With DFT-PBEsol, we obtain for the (013) surface of Sr-Cu-In compound Sr2Cu2In in Immm, #71 a WF of 3.03 eV.
With r²SCAN+rVV10, we obtain for the (010) surface of Y3InTe2 (yttrium indium telluride) in Immm, #71 a WF of 3.57 eV.
With DFT (r2SCAN), we obtain for a (100)-oriented film of YCu2Si2 (yttrium copper silicide) (thickness ≈ 8 Å, Ni substituted for the outermost Cu) a WF of 4.25 eV.
With DFT (r2SCAN), we obtain for the (11-20) surface of Y-Cd-In compound Y4Cd3In in R-3m, #166 a WF of 3.71 eV.